At the RPBE level, Fe4WTeO12 (Cmmm) (remark: another spin order may be lower) shows a total magnetic moment of 4.57 μB/formula unit.
According to r²SCAN+U, Ca2CoTaO6 (P21/m) has a total magnetic moment per formula unit of 0.00 μB.
At the r²SCAN level, Mg2Ti2C (P-3m1) shows a magnetic moment of 0.00 μB/formula unit.
According to r²SCAN, Ag3Mn(IO3)6 (P-1) (remark: the magnetic order is undecided) has a total magnetic moment of 4.00 μB per formula unit.
According to r²SCAN, Fe2Co2Ga (R-3m) has a magnetic moment of 8.72 μB per formula unit.
According to r²SCAN+rVV10, Sc4C5 (P2/m) has a magnetic moment of 0.00 μB per formula unit.
According to r²SCAN, Sc8MnFeCu6 (Fmmm) (remark: another spin order may be lower) has a net magnetic moment of 4.69 μB/formula unit.
At the r²SCAN+U level, Cs2RbFeF6 (Fm-3m) (remark: the magnetic order is undecided) shows a magnetic moment of 0.00 μB/formula unit.
According to r²SCAN+rVV10, Se9S (P3_121) has a total magnetic moment per formula unit of 0.00 μB.
At the SCAN level, TaNbCo4 (F-43m) shows a net moment per formula unit of 5.99 μB.
At the r²SCAN level, TiZnGe (I4/mmm) shows a net moment per formula unit of 0.00 μB.
At the r²SCAN+U level, FeScRuO5 (P-1) shows a net magnetic moment of 0.00 μB/formula unit.
According to HSEsol, NaAlPo2 (I4/mcm) has a net magnetic moment of 0.00 μB per formula unit.
At the PBE level, LiBaInP2 (P3m1) shows a total magnetic moment of 0.00 μB/formula unit.
According to PBE, WFeCo2P2 (Pmc21) (remark: another spin order may be lower) has a magnetic moment per formula unit of 2.68 μB.
According to r²SCAN+rVV10, alacranite (As8S9) has a magnetic moment of 0.00 μB per formula unit.